Within r2SCAN+rVV10, I4LiO12Tl in P-1 is found to have an electron mass within layers of 1.3 m_e, an electron density of states mass of 2.1 m_e, an effective density of conduction states at 300 K of 7.4e+19 per cm³, a distance to the next conduction band of 1.25 eV, a hole mass of 3.7 m_e and a hole mass within layers of 3.5 m_e.
Br4Ga2Mg in C2/m was studied in r2SCAN+rVV10, where its electron mass within layers equals 0.92 m_e, its electron density of states mass equals 2.3 m_e, its effective density of conduction states at 300 K equals 8.8e+19 per cm³, its distance to the next conduction band equals 0.21 eV, its hole mass equals 2.0 m_e and its hole mass within layers equals 2.0 m_e.
BiClMnO2 in P21/m was studied in r2SCAN+U+rVV10, where its electron mass within layers equals 0.67 m_e, its electron density of states mass equals 0.90 m_e, its effective density of conduction states at 300 K equals 2.1e+19 per cm³, its distance to the next conduction band of its spin equals 0.32 eV, its hole mass equals 8.5 m_e and its hole mass within layers equals 5.9 m_e.
C5H7N2O3PZn in P21/c was studied in r2SCAN+rVV10, where its electron mass within layers equals 3.1 m_e, its electron density of states mass equals 5.0 m_e, its effective density of conduction states at 300 K equals 2.8e+20 per cm³, its distance to the next conduction band equals 0.03 eV, its hole mass equals 5.2 m_e and its hole mass within layers equals 6.1 m_e.
C10H8AgClN2 in C2/c was studied in r2SCAN+rVV10, where its electron mass within layers equals 8.1 m_e, its electron density of states mass equals 10 m_e, its effective density of conduction states at 300 K equals 8.5e+20 per cm³, its distance to the next conduction band equals 0.00 eV, its hole mass equals 2.2 m_e and its hole mass within layers equals 1.5 m_e.
C11H9CeN2O7 in P-1 was studied in r2SCAN+rVV10, where its electron mass within layers equals 7.0 m_e, its electron density of states mass equals 5.9 m_e, its effective density of conduction states at 300 K equals 3.6e+20 per cm³, its distance to the next conduction band of its spin equals 0.00 eV, its distance to the conduction bottom of the other spin equals 0.12 eV and its hole density of states mass equals 20 m_e.
Cl4InNbO in C2 was studied in r2SCAN+rVV10, where its electron mass within layers equals 0.89 m_e, its electron density of states mass equals 3.5 m_e, its effective density of conduction states at 300 K equals 1.6e+20 per cm³, its distance to the next conduction band equals 2.01 eV, its hole mass equals 0.81 m_e and its hole mass within layers equals 0.58 m_e.
H2LiO2P in C2/m was studied in r2SCAN+rVV10, where its electron mass within layers equals 0.82 m_e, its electron density of states mass equals 1.6 m_e, its effective density of conduction states at 300 K equals 5e+19 per cm³, its distance to the next conduction band equals 0.16 eV, its hole mass equals 5.0 m_e and its hole mass within layers equals 4.9 m_e.
O13Sc2Se5 in P-1 was studied in r2SCAN+rVV10, where its electron mass within layers equals 4.6 m_e, its electron density of states mass equals 5.6 m_e, its effective density of conduction states at 300 K equals 3.3e+20 per cm³, its distance to the next conduction band equals 0.01 eV, its hole mass equals 2.2 m_e and its hole mass within layers equals 2.9 m_e.
Within r2SCAN+U+rVV10, ZnV2Cl6 in C2/m is found to have an electron mass within layers of 0.62 m_e, an electron density of states mass of 0.63 m_e, an effective density of conduction states at 300 K of 1.3e+19 per cm³, a distance to the next conduction band of its spin of 0.16 eV, a hole mass of 13 m_e and a hole mass within layers of 11 m_e.
Within r2SCAN+rVV10, C10H18N2O7Zn in P-1 is found to have an electron mass within layers of 11 m_e, an electron density of states mass of 5.3 m_e, an effective density of conduction states at 300 K of 3.1e+20 per cm³, a distance to the next conduction band of 0.02 eV, a hole mass of 13 m_e and a hole mass within layers of 12 m_e.
AuBr4Hg in C2/c was studied in r2SCAN+rVV10, where its electron mass within layers equals 5.8 m_e, its electron density of states mass equals 7.3 m_e, its effective density of conduction states at 300 K equals 4.9e+20 per cm³, its distance to the next conduction band of its spin equals 0.00 eV, its hole mass equals 2.5 m_e and its hole mass within layers equals 3.7 m_e.
Within r2SCAN+rVV10, AlGa2Te3 in C2/m is found to have an electron mass within layers of 0.29 m_e, an electron density of states mass of 0.85 m_e, an effective density of conduction states at 300 K of 2e+19 per cm³, a distance to the next conduction band of 0.03 eV, a hole mass of 0.60 m_e and a hole mass within layers of 0.95 m_e.
Within r2SCAN+rVV10, C8H4O4Zn in P21/c is found to have an electron mass within layers of 4.6 m_e, an electron density of states mass of 5.8 m_e, an effective density of conduction states at 300 K of 3.5e+20 per cm³, a distance to the next conduction band of 0.00 eV, a hole mass of 11 m_e and a hole mass within layers of 9.2 m_e.
C12H12CdI2N2 in C2/c was studied in r2SCAN+rVV10, where its electron mass within layers equals 0.74 m_e, its electron density of states mass equals 2.0 m_e, its effective density of conduction states at 300 K equals 7.1e+19 per cm³, its distance to the next conduction band equals 0.06 eV, its hole mass equals 2.2 m_e and its hole mass within layers equals 1.5 m_e.
O7Sn2Ti2Zn in C2/c was studied in r2SCAN+rVV10, where its electron mass within layers equals 1.0 m_e, its electron density of states mass equals 1.0 m_e, its effective density of conduction states at 300 K equals 2.5e+19 per cm³, its distance to the next conduction band equals 0.30 eV, its hole mass equals 1.6 m_e and its hole mass within layers equals 1.4 m_e.
Within r2SCAN+rVV10, BrLiO3 in P21 is found to have an electron mass within layers of 4.7 m_e, an electron density of states mass of 13 m_e, an effective density of conduction states at 300 K of 1.2e+21 per cm³, a distance to the next conduction band of 0.00 eV, a hole mass of 3.4 m_e and a hole mass within layers of 3.5 m_e.
Within r2SCAN+rVV10, C8H6CdCl2N4 in Cmcm is found to have an electron mass within layers of 3.3 m_e, an electron density of states mass of 5.5 m_e, an effective density of conduction states at 300 K of 3.2e+20 per cm³, a distance to the next conduction band of 0.46 eV, a hole mass of 4.2 m_e and a hole mass within layers of 3.3 m_e.
Within r2SCAN+rVV10, HgC10N2H8Br2 in Cmmm is found to have an electron mass within layers of 2.0 m_e, an electron density of states mass of 3.6 m_e, an effective density of conduction states at 300 K of 1.7e+20 per cm³, a distance to the next conduction band of 1.14 eV, a hole mass of 1.3 m_e and a hole mass within layers of 0.88 m_e.